DFT results

WTi2CaO8 [C2/m] / r2SCAN / energy above hull: 121 meV/atom / cohesive energy: 6.49 eV/atom / density: 5.14 g/cm³ / formation energy with spin-orbit coupling: -2.975 eV/atom
Zn3Au4Zr [R-3m] / r2SCAN / colour CIELAB (L*): 79 / colour CIELAB (a*): 5 / colour CIELAB (b*): -2 / colour CIELAB (C*): 5
PdCo2AsTe [P21/m] / PBEsol / formation energy: -0.3 eV per atom
TaSr2O3N [Cmcm], electrons / HSE06 with spin–orbit coupling / Seebeck coefficient at 900 K (doping 1e+18 per cm³): -577 μV/K / Seebeck coefficient at 900 K (doping 1e+19 per cm³): -379 μV/K / Seebeck coefficient at 900 K (doping 1e+20 per cm³): -182 μV/K
Tm4Zr3O12 [P-1] / r2SCAN / formation energy: -3.9 eV per atom
WCdBa2O6 [Fm-3m], lattice fixed to that of Ba2ZnWO6 / SevenNet-l3i5 (machine-learned potential) / longitudinal speed of sound in a polycrystal: 5.767 km/s / transverse speed of sound in a polycrystal: 2.836 km/s / elastic Debye temperature: 392.7 K
RuScGe [Pnma] / r2SCAN / resistivity times mean free path along worst axis: 22.9 ×10⁻¹⁶ Ω m²
GaIn2Cu3Se6 [C2], magnesium incorporated on the copper sublattice, Wyck. 2b, frac. coords. 0 0.25 0.5 / r2SCAN with HSE06 band edges / transition level above valence band (+1/0): 0.94 eV / transition level below conduction band (+1/0): 0.01 eV